Crystal	Space group	Case	Functional	Remark	Result
Ba3As2P4O16	No. 15	-	r2SCAN with spin–orbit coupling	-	energy separation of the spin-split valence bands 0.00 meV; VB spin-splitting coefficient α 0.00 eV Å; conduction band spin-splitting energy 0.00 meV; SOC-induced spin-splitting parameter α (conduction band) 0.00 eV Å
BaVSbO6	No. 163	-	r2SCAN meta-GGA	-	closest V–O contact distance 1.88 Å; closest Sb–O contact distance 1.98 Å; closest Ba–O contact distance 2.71 Å
rubidium telluride Rb2Te	No. 194	-	r2SCAN+rVV10	-	effective hole mass parallel to the ab plane 1.3 m_e; mh* along c 0.34 m_e
SrAgAu2Ga	I-4m2	-	r2SCAN meta-GGA	-	number of 4d electrons per silver atom in filled states 9.8; DOS-weighted average of E − EF over occupied Ag 4d states -4.78 eV; number of 5d electrons per gold atom in filled states 9.7; DOS-weighted average of E − EF over occupied Au 5d states -4.71 eV; number of 4s electrons per gallium atom in filled states 1.6; DOS-weighted average of E − EF over occupied Ga 4s states -5.95 eV
Ce3O4Br	No. 63	-	r2SCAN+U	-	energy above the convex hull 0.0 meV atom⁻¹; ρ 5.80 g/cc
W3Co3N	Fd-3m	-	r2SCAN meta-GGA	-	partial DOS of W 5d states at EF per eV and W atom 0.59; partial DOS of Co 3d states at EF per eV and Co atom 0.68; partial DOS of N 2p states at EF per eV and N atom 0.067
scandium telluride Sc5Te	No. 8	-	r2SCAN meta-GGA	-	average partial charge on tellurium by Bader partitioning -1.68 e
tungsten rhenium germanide W5Re2Ge2	No. 139	-	r2SCAN meta-GGA	-	ρ 17.30 g/cc; decomposition energy ΔEd (compound minus competing phases) 100 meV atom⁻¹; cohesive energy per atom 6.87 eV atom⁻¹; total density of states (TDOS) at EF 0.51 per eV per atom
intermetallic Sc6Cu5Zn	No. 65	-	r2SCAN meta-GGA	-	average partial charge on scandium by Bader partitioning 1.49 e; average partial charge on copper by Bader partitioning -1.52 e; average partial charge on zinc by Bader partitioning -1.34 e
rubidium ytterbium gallium telluride RbYbGaTe3	No. 63	-	r2SCAN+rVV10	-	g(EF) 0.71 per eV per atom
rhodium molybdenum oxide Rh2MoO6	No. 136	(100) surface, outermost layer 3 O, subsurface Rh2Mo	r2SCAN meta-GGA	-	perpendicular relaxation of the outermost oxygen atoms away from the slab's central plane 0.06 Å
intermetallic Mg8RuGa2	No. 12	-	r2SCAN meta-GGA	-	EFG Vzz (Ru) -3.37 ×10²¹ V/m²; EFG asymmetry parameter η at the Ru site 0.77; absolute value of eQV_zz/h at the ruthenium nucleus 37.5 MHz; maximum ruthenium nuclear quadrupole resonance (NQR) frequency 10.3 MHz; EFG Vzz (Ga) 5.13 ×10²¹ V/m²; EFG asymmetry parameter η at the Ga site 0.57
intermetallic Ti2Ta2Ru	No. 139	-	HSE06 hybrid DFT	-	lowest zone-center optical phonon frequency (negative if imaginary) 98.34 cm-1
cotunnite HfO2	-	sulfur dopant on an oxygen site, crystallographic site 4c, frac. coords. [0.48, 0.25, 0.84]	DD-RSH-CAM	further charges may be stable	E(4+/2+) - E_VBM 1.86 eV; E_CBM - E(4+/2+) 3.80 eV; E(2+/0) - E_VBM 2.11 eV; E_CBM - E(2+/0) 3.56 eV
1L-LaOBr/1L-WSeTe	-	-	HSE06 with r2SCAN's spin-orbit shift	-	calculated band gap of the bottom layer 1.49 eV; calculated band gap of the top layer 5.54 eV
AmB2O4Cl	No. 2	-	r2SCAN shifted to the HSE06 gap	-	refractive index at 589 nm at 24° to the c axis 1.79; n (λ = 589 nm, E at 19° to b) 1.81; refractive index at 589 nm in a direction 19° from the a axis 1.83
Na3WO4Cl	No. 129	300 K	r2SCAN meta-GGA	-	κL,a 1.2 W/(m K); b-axis lattice thermal conductivity 1.2 W/(m K); lattice thermal conductivity along [001] 0.94 W/(m K)
ruthenium bismuth arsenide RuBiAs	No. 14	-	r2SCAN meta-GGA	-	volume-normalized absorption cross section of a small nanosphere in water (400–700 nm) 9.4 μm²/μm³; volume-normalized absorption cross section of a small nanosphere in water (700–1350 nm) 5.6 μm²/μm³
MgCdO2	Cm	Mg vacancy, site 2a at 0 0 0	r2SCAN with HSE06 band edges	further charges may be stable	E(-/2-) - E_VBM 1.97 eV; E_CBM - E(-/2-) 0.46 eV
intermetallic Ti3RuRh2	No. 123	-	HSE06 hybrid DFT	-	lowest zone-center optical phonon frequency (negative if imaginary) 100.3 cm-1
1L-Bi2Te3/1L-PbI2	-	-	r2SCAN+rVV10 with HSE06 band edges	-	conduction-band edge of the top layer above that of the bottom layer -0.730 eV
Cs2PdBrCl3	No. 38	-	r2SCAN+rVV10	-	closest Pd–Cl contact distance 2.32 Å; closest Pd–Br contact distance 2.45 Å; closest Cs–Cl contact distance 3.49 Å
tetragonal MoO2	-	-	SevenNet-l3i5 (machine-learned potential)	-	lowest zone-center optical phonon frequency (negative if imaginary) 123.4 cm-1
GeSi6C	No. 160	+0.8% axial strain in the [1-100] direction	r2SCAN meta-GGA	-	lowest zone-center optical phonon frequency (negative if imaginary) 91.16 cm-1